{"compound": "tetragonal LaSc2Pd", "space_group": "P4/mmm", "method": "DFT-r2SCAN", "free-carrier plasma frequency [eV]": 3.49, "root-mean-square Fermi velocity [×10⁵ m/s]": 4.66, "ρλ [×10⁻¹⁶ Ω m²]": 19.4, "lowest free-carrier plasma energy [eV]": 1.92, "maximum Drude plasma frequency [eV]": 4.06, "product of bulk resistivity and mean free path (ρ0λ) along the optimal axis [×10⁻¹⁶ Ω m²]": 14.6}